Computed values

Q: What does r2SCAN give for Si3As4 [P-43m] (temperature: 600, carriers: holes, doping: 19)?
A: The best-to-worst-axis S²σ ratio at 600 K from AMSET, at the hole concentration that maximises the best-axis S²σ is 1.0, the peak p-type ZT at 600 K with an assumed lattice thermal conductivity is 2.80, the valence-band deformation potential is 1.3 eV and the ion-clamped dielectric constant passed to AMSET is 13.6.